With GGA-PBE, we obtain for Cr3MnGaSn (P4mm, No. 99) a cell volume V (6 atoms) of 80.16 Å³.

With MACE-MPA-0 (machine-learned potential), we obtain for tetragonal rutile VO2 a cell volume V (6 atoms) of 62.04 Å³.

With r²SCAN, we obtain for AlB2 (P6/mmm, No. 191) a cell volume V of 25.38 Å³, a number of formula units Z of 1 and a volume per atom of 8.460 Å³.

Calculations on A15 Nb3Pb with HSE06+D3 yield a cell volume V (8 atoms) of 143.8 Å³.

Calculations on Hf2CrN3 (Immm, No. 71) with r²SCAN yield a cell volume V (12 atoms) of 131.1 Å³.

With MACE-MPA-0 (machine-learned potential), we obtain for IrCuAl (P3m1, No. 156) a cell volume V of 41.03 Å³ and a number of formula units Z of 1.

With GGA-PBE, we obtain for FeSb2O4 (P42/mbc, No. 135) a cell volume V (Z = 4) of 448.8 Å³.

With GGA-PBEsol, we obtain for Ni7Cu3 (C2/m, No. 12) a cell volume V (Z = 2) of 212.4 Å³ and a volume per atom of 10.62 Å³.

With GGA-PBE, we obtain for K2TaNbO6 (Pm, No. 6) a cell volume V (10 atoms) of 132.6 Å³.

With HSE06, we obtain for Be2Pb2PAs3 (C2) a cell volume V of 359.6 Å³, a number of formula units Z of 2 and a volume per atom of 22.48 Å³.

With GGA-PBEsol, we obtain for PbSi2C2Sn (P3m1, No. 156) a cell volume V (Z = 1) of 103.7 Å³.

With rVV10, we obtain for H3S2 (P1, No. 1) a cell volume V of 148.2 Å³, a number of atoms in the cell of 10 and a volume per atom of 14.82 Å³.

Calculations on Y6Bi3SbSe2 (C2/m, No. 12) with r2SCAN+rVV10 yield a cell volume V of 679.9 Å³, a number of formula units Z of 2 and a volume per atom of 28.33 Å³.

With B3LYP, we obtain for NbCo3 (P63mc, No. 186) a cell volume V (Z = 6) of 319.0 Å³ and a volume per atom of 13.29 Å³.

Calculations on C22H24N2O8 (P-1, No. 2) with r2SCAN+rVV10 yield a cell volume V (Z = 1) of 499.5 Å³ and a volume per atom of 8.920 Å³.

With LDA, we obtain for MgCdZn2Sn2O8 (C2/m, No. 12) a cell volume V (28 atoms) of 330.9 Å³.